K4LiTlO4 (I222, #23) was studied in DFT (r2SCAN), where its mass that the first step gives off as O2 equals 1.9 %.
Within DFT (r2SCAN), distrontium rhodate (Sr2RhO4) (I4/mmm, #139) is found to have a mass that the first step gives off as O2 of 1.6 %.